ErHBr2 (space group P63/mmc)
functional: r2SCAN+D3(BJ)
cell volume V: 172.7 Å³
number of formula units Z: 2

zincblende aluminum phosphide
functional: PBE+D3(BJ)
unit cell volume (Z = 4): 162.1 Å³